Formula & Symmetry & Method & Remark & Result \\
\hline
Cd2MgO3 & Cmc21, orthorhombic & r2SCAN shifted to the HSE06 gap & - & calculated onset above band gap 0.02 eV; onset of direct absorption at 10 per μm 2.90 eV; direct absorption at 589 nm 0.00 per μm; efficiency of an ideal solar cell 0.5 μm thick by direct absorption 16.4 % \\
MgCeK2Te4 & P2/m, monoclinic & r2SCAN+rVV10 shifted to the HSE06 gap & - & calculated onset above band gap 0.37 eV; onset of direct absorption at 10 per μm 1.98 eV; direct absorption at 589 nm 23 per μm; efficiency of an ideal solar cell 0.5 μm thick by direct absorption 22.6 % \\
C15H9NO3 & P21 & r2SCAN+rVV10 shifted to the HSE06 gap & - & calculated onset above band gap 0.04 eV; onset of direct absorption at 10 per μm 2.85 eV; direct absorption at 589 nm 0.00 per μm; efficiency of an ideal solar cell 0.5 μm thick by direct absorption 8.4 % \\
TiK2I2Cl4 & I4/mmm, tetragonal & r2SCAN+rVV10 shifted to the HSE06 gap & - & calculated onset above band gap 0.02 eV; onset of direct absorption at 10 per μm 2.68 eV; direct absorption at 589 nm 0.00 per μm; efficiency of an ideal solar cell 0.5 μm thick by direct absorption 12.6 % \\
Mo2WTe6 & P-6m2, hexagonal & r2SCAN+rVV10 shifted to the HSE06 gap & - & calculated onset above band gap 0.19 eV; onset of direct absorption at 10 per μm 1.55 eV; direct absorption at 589 nm 30 per μm; efficiency of an ideal solar cell 0.5 μm thick by direct absorption 29.0 % \\
Bi2Ca2Ra2O & I4/mmm, tetragonal & r2SCAN+rVV10 shifted to the HSE06 gap & - & calculated onset above band gap 0.02 eV; onset of direct absorption at 10 per μm 2.22 eV; direct absorption at 589 nm 9.3 per μm; efficiency of an ideal solar cell 0.5 μm thick by direct absorption 29.1 % \\
LiMgPdF6 & P42nm & r2SCAN shifted to the HSE06 gap & - & calculated onset above band gap 1.61 eV; onset of direct absorption at 10 per μm 5.72 eV; direct absorption at 589 nm 0.00 per μm; efficiency of an ideal solar cell 0.5 μm thick by direct absorption 2.4 % \\
TaAgS3 & P21/m, monoclinic & r2SCAN+rVV10 shifted to the HSE06 gap & - & calculated onset above band gap 0.10 eV; onset of direct absorption at 10 per μm 1.51 eV; direct absorption at 589 nm 24 per μm; efficiency of an ideal solar cell 0.5 μm thick by direct absorption 21.7 % \\
PaIn2RbBr8 & P2/m, monoclinic & r2SCAN+rVV10 shifted to the HSE06 gap & - & calculated onset above band gap 0.28 eV; onset of direct absorption at 10 per μm 2.02 eV; direct absorption at 589 nm 11 per μm; efficiency of an ideal solar cell 0.5 μm thick by direct absorption 21.1 % \\
Bi3Al2Cs3 & P21/m, monoclinic & r2SCAN shifted to the HSE06 gap with spin–orbit coupling & - & calculated onset above band gap 0.29 eV; onset of direct absorption at 10 per μm 1.59 eV; direct absorption at 589 nm 22 per μm; efficiency of an ideal solar cell 0.5 μm thick by direct absorption 18.7 % \\
Sn2BaP2 & P42mc, tetragonal & r2SCAN+rVV10 shifted to the HSE06 gap & - & calculated onset above band gap 0.24 eV; onset of direct absorption at 10 per μm 2.04 eV; direct absorption at 589 nm 13 per μm; efficiency of an ideal solar cell 0.5 μm thick by direct absorption 23.8 % \\
PuCeO5 & C2/c, monoclinic & r2SCAN shifted to the HSE06 gap & - & calculated onset above band gap 0.14 eV; onset of direct absorption at 10 per μm 2.46 eV; direct absorption at 589 nm 0.00 per μm; efficiency of an ideal solar cell 0.5 μm thick by direct absorption 13.4 % \\
Sr8Cr3RuO16 & I422 & r2SCAN+U shifted to the HSE06 gap & - & calculated onset above band gap 0.19 eV; onset of direct absorption at 10 per μm 2.43 eV; direct absorption at 589 nm 2.0 per μm; efficiency of an ideal solar cell 0.5 μm thick by direct absorption 16.7 % \\
C5H5CuIN3O & C2/c, monoclinic & r2SCAN+rVV10 shifted to the HSE06 gap & - & calculated onset above band gap 0.11 eV; direct absorption at 589 nm 2.8 per μm; efficiency of an ideal solar cell 0.5 μm thick by direct absorption 25.8 % \\
Y5Pa2O12 & C2/m & r2SCAN shifted to the HSE06 gap & - & calculated onset above band gap 0.01 eV; onset of direct absorption at 10 per μm 1.71 eV; efficiency of an ideal solar cell 0.5 μm thick by direct absorption 20.5 % \\
In2Ir4CaGe4 & I-42m, tetragonal & r2SCAN shifted to the HSE06 gap & - & calculated onset above band gap 0.58 eV; onset of direct absorption at 10 per μm 1.09 eV; direct absorption at 589 nm 26 per μm; efficiency of an ideal solar cell 0.5 μm thick by direct absorption 4.6 % \\
IrTe2Br & R3m, rhombohedral & r2SCAN+rVV10 shifted to the HSE06 gap & - & calculated onset above band gap 0.93 eV; onset of direct absorption at 10 per μm 1.94 eV; direct absorption at 589 nm 31 per μm; efficiency of an ideal solar cell 0.5 μm thick by direct absorption 10.1 % \\
CoBiO3 & Pnma, orthorhombic & r2SCAN+U shifted to the HSE06 gap & - & calculated onset above band gap 0.03 eV; onset of direct absorption at 10 per μm 2.31 eV; direct absorption at 589 nm 2.6 per μm; efficiency of an ideal solar cell 0.5 μm thick by direct absorption 21.2 % \\
Cs2Gd2Se3S & P3m1 & r2SCAN+rVV10 shifted to the HSE06 gap & - & calculated onset above band gap 0.54 eV; onset of direct absorption at 10 per μm 3.40 eV; direct absorption at 589 nm 0.00 per μm; efficiency of an ideal solar cell 0.5 μm thick by direct absorption 4.0 % \\
Li3Cr2C2O14P2 & P1, triclinic & r2SCAN+U shifted to the HSE06 gap & - & calculated onset above band gap 0.05 eV; onset of direct absorption at 10 per μm 0.95 eV; direct absorption at 589 nm 7.7 per μm; efficiency of an ideal solar cell 0.5 μm thick by direct absorption 26.3 % \\
AgHfSi2O7 & C2 & r2SCAN shifted to the HSE06 gap & - & calculated onset above band gap 0.08 eV; onset of direct absorption at 10 per μm 2.19 eV; direct absorption at 589 nm 0.00 per μm; efficiency of an ideal solar cell 0.5 μm thick by direct absorption 18.1 % \\
RhKCsF6 & P312, trigonal & r2SCAN shifted to the HSE06 gap & - & calculated onset above band gap 0.09 eV; onset of direct absorption at 10 per μm 5.21 eV; direct absorption at 589 nm 0.00 per μm; efficiency of an ideal solar cell 0.5 μm thick by direct absorption 1.9 % \\
HoPaSe4 & C2/m & r2SCAN+rVV10 shifted to the HSE06 gap & 4f levels left out & calculated onset above band gap 0.34 eV; onset of direct absorption at 10 per μm 2.77 eV; direct absorption at 589 nm 0.015 per μm; efficiency of an ideal solar cell 0.5 μm thick by direct absorption 14.9 % \\
Cu3SmPb2Sr2O8 & P4/mmm, tetragonal & r2SCAN shifted to the HSE06 gap & 4f levels left out & calculated onset above band gap 0.04 eV; onset of direct absorption at 10 per μm 2.95 eV; direct absorption at 589 nm 0.00 per μm; efficiency of an ideal solar cell 0.5 μm thick by direct absorption 14.9 % \\